First-principles data

crystal  symmetry  method  product of λ and the phonons' mean square energy [meV²]  logarithmic mean energy of the phonons that couple in r2SCAN, with any correction for spin-orbit coupling [meV]
TaRu₂Be  Fm3̄m, no. 225  Eliashberg theory (on r2SCAN's linear response, with PBEsol's spin-orbit correction)  301  19.0